First-principles data

Crystal	Space group	Theory	Reflectance (450 nm) [%]	Reflectance (550 nm) [%]	Reflectance (633 nm) [%]	Reflectance (650 nm) [%]
AgRuCa4	C2/c	DFT (r2SCAN)	52	58	63	63